Simulation summary

Ni6GaSi [P4/mmm] was studied in DFT-r2SCAN, where its volume of the unit cell equals 85.92 Å³ and its number of atoms in the cell equals 8. Within DFT-PBEsol, Zn2SnGeW2O12 [P-3] is found to have a unit-cell volume of 192.0 Å³, a number of formula units Z of 1 and a volume per atom of 10.67 Å³. Within PET-OMat-S (machine-learned potential), Sr2IrRhIn4 [Amm2] is found to have a unit cell volume (16 atoms) of 396.8 Å³ and a volume per atom of 24.80 Å³. Within r²SCAN+rVV10, Cs4CuO3 [Immm] is found to have a unit-cell volume (Z = 4) of 854.4 Å³. Within DFT (LDA), Li4Si2Se5S [Cm] is found to have a volume of the unit cell of 511.9 Å³ and a number of atoms in the cell of 24. TiTaAl2 [Cmmm] was studied in DFT (LDA), where its unit-cell volume equals 125.0 Å³ and its number of formula units Z equals 2. TaW2C2 [C2/m] was studied in HSE12s, where its cell volume (Z = 2) equals 117.3 Å³. nitrosyl fluoroborate ((NO)(BF4)) [Pnma] was studied in HSE06+D3, where its conventional cell volume equals 345.8 Å³, its number of atoms in the cell equals 28 and its volume per atom equals 12.35 Å³. BeBi3PS4 [P-43m] was studied in PET-OMat-S (machine-learned potential), where its cell volume V equals 223.9 Å³, its number of formula units Z equals 1 and its volume per atom equals 24.88 Å³. Within DFT-HSE06, TiPdSi [P63mc] is found to have a conventional cell volume of 90.25 Å³ and a number of formula units Z of 2. Within PET-OMat-S (machine-learned potential), CsCl-type RuSi [Pm-3m] is found to have a unit cell volume (2 atoms) of 25.31 Å³ and a volume per atom of 12.65 Å³. Within revPBE+D3, orthorhombic bismuth sulphide is found to have a cell volume V (20 atoms) of 472.8 Å³. Within r²SCAN+D3(BJ)-ATM, Nb2AsP [Imm2] is found to have a conventional cell volume of 132.8 Å³ and a number of formula units Z of 2. TiNi6Si [P4/mmm] was studied in DFT-r2SCAN, where its cell volume V equals 87.09 Å³ and its number of formula units Z equals 1. Mg2Cd3InCu2 [C222] was studied in DFT-r2SCAN, where its unit-cell volume equals 293.0 Å³, its number of atoms in the cell equals 16 and its volume per atom equals 18.31 Å³. Li2MgSiS2Te2 [C2] was studied in DFT-HSE06, where its unit cell volume equals 391.6 Å³, its number of atoms in the cell equals 16 and its volume per atom equals 24.47 Å³. Within DFT (LDA), CdCl2-type cadmium dibromide [R-3m] is found to have a volume of the conventional unit cell (hexagonal axes, Z = 3) of 234.4 Å³. Ba3Sr2Pd3 [Cm] was studied in DFT-r2SCAN, where its unit cell volume equals 1352 Å³ and its number of formula units Z equals 4. WC-type TaC [P-6m2] was studied in MACE-MPA-0 (machine-learned potential), where its conventional cell volume (Z = 1) equals 23.20 Å³. Sr2Rh3Ge [R-3m] was studied in DFT-r2SCAN, where its volume of the conventional unit cell (hexagonal axes, Z = 3) equals 341.8 Å³. Within DFT (LDA), PNO [Cc] is found to have a unit cell volume of 141.8 Å³, a number of formula units Z of 4 and a volume per atom of 11.81 Å³. Within DFT-r2SCAN, NiAgSn6 [R-3] is found to have a cell volume (hexagonal axes, Z = 3) of 580.3 Å³. Within DFT-PBEsol, In4GaBN6 [Cm] is found to have a unit cell volume of 301.6 Å³ and a number of formula units Z of 2. Nd2MgPd2 [P4/mbm] was studied in DFT-r2SCAN, where its volume of the unit cell equals 239.1 Å³ and its number of atoms in the cell equals 10.